Task: estimate the r²SCAN linear response, mean field result for RbKPd2F6 (Fm-3m).
Answer: T_N^MFA (linear response) 1082 K